Simulation summary

## tetragonal GdBi<sub>2</sub>O<sub>4</sub>Cl in No. 123
r2SCAN meta-GGA results
mean Bader basin volume (Gd): 13.9 Å³
mean Bader basin volume (Bi): 20.1 Å³
mean Bader basin volume (O): 13.3 Å³
mean Bader basin volume (Cl): 28.7 Å³

## cubic HfZrZn<sub>2</sub> in No. 225
r2SCAN meta-GGA results
mean Bader basin volume (Hf): 17.1 Å³
mean Bader basin volume (Zr): 16.4 Å³
mean Bader basin volume (Zn): 19.2 Å³

## rhombohedral Sr<sub>3</sub>LaRh<sub>8</sub> in No. 160
r2SCAN meta-GGA results
mean Bader basin volume (Sr): 16.4 Å³
mean Bader basin volume (La): 20.0 Å³
mean Bader basin volume (Rh): 19.7 Å³

## monoclinic Cu<sub>2</sub>HfTe<sub>3</sub> in No. 11
r2SCAN+rVV10 results
mean Bader basin volume (Cu): 14.3 Å³
mean Bader basin volume (Hf): 14.6 Å³
mean Bader basin volume (Te): 37.0 Å³

## Mg3Pt2In in Cmmm
r2SCAN meta-GGA results
mean Bader basin volume (Mg): 5.9 Å³
mean Bader basin volume (Pt): 30.5 Å³
mean Bader basin volume (In): 25.4 Å³

## tetragonal Au<sub>4</sub>GaGe in No. 123
r2SCAN meta-GGA results
mean Bader basin volume (Au): 22.1 Å³
mean Bader basin volume (Ga): 11.7 Å³
mean Bader basin volume (Ge): 14.0 Å³

## α-dilanthanum trisulfide
r2SCAN+rVV10 results
mean Bader basin volume (La): 20.7 Å³
mean Bader basin volume (S): 27.8 Å³

## tetragonal Sr<sub>2</sub>Pd<sub>3</sub>AlGe<sub>4</sub> in No. 115
r2SCAN meta-GGA results
mean Bader basin volume (Sr): 18.1 Å³
mean Bader basin volume (Pd): 21.9 Å³
mean Bader basin volume (Al): 10.4 Å³
mean Bader basin volume (Ge): 21.7 Å³

## CsCe2NiS5 in Immm
r2SCAN meta-GGA results
mean Bader basin volume (Cs): 34.0 Å³
mean Bader basin volume (Ce): 19.5 Å³
mean Bader basin volume (Ni): 10.8 Å³
mean Bader basin volume (S): 27.0 Å³

## Cu2MnS3 in C2/m
r2SCAN meta-GGA results
mean Bader basin volume (Cu): 12.3 Å³
mean Bader basin volume (Mn): 10.2 Å³
mean Bader basin volume (S): 22.5 Å³

## orthorhombic Y<sub>2</sub>Pd<sub>4</sub>Al<sub>3</sub> in No. 64
r2SCAN meta-GGA results
mean Bader basin volume (Y): 15.2 Å³
mean Bader basin volume (Pd): 25.6 Å³
mean Bader basin volume (Al): 9.3 Å³

## tetragonal La<sub>2</sub>CuZn<sub>7</sub> in No. 115
r2SCAN meta-GGA results
mean Bader basin volume (La): 23.0 Å³
mean Bader basin volume (Cu): 17.2 Å³
mean Bader basin volume (Zn): 18.2 Å³